RbCa23Zr3TaO32 (Fmm2) | r2SCAN0 | unit cell volume 3490 Å³ | number of atoms in the cell 240
YSc2Ni4Ge4 (Immm) | r²SCAN | unit cell volume (22 atoms) 339.5 Å³
L12 TiCo3 (Pm-3m) | GGA-PBE | unit cell volume 46.76 Å³ | number of atoms in the cell 4
tungsten nickel phosphide WNiP8 (P-31c) | r²SCAN | volume of the conventional unit cell (20 atoms) 294.6 Å³
C6H2B2F2Se4 (P-1) | HSE06+D3(BJ) | unit cell volume (Z = 1) 251.1 Å³ | volume per atom 15.70 Å³
nickel iridium oxide NiIrO4 (Cmmm) | r²SCAN | unit-cell volume (Z = 2) 121.8 Å³
lithium zinc germanide Li2ZnGe (F-43m) | HSEsol | volume of the unit cell (Z = 4) 222.7 Å³
NaAsSeTe (P3m1) | GGA-PBEsol | volume of the unit cell (Z = 1) 132.0 Å³ | volume per atom 33.00 Å³